| compound | method | unit cell volume (24 atoms) [Å³] |
|---|---|---|
| C15 NdIr<sub>2</sub> | PET-OMat (a learned potential that was trained on PBE), at its own relaxed structure and not DFT's | 455.0 |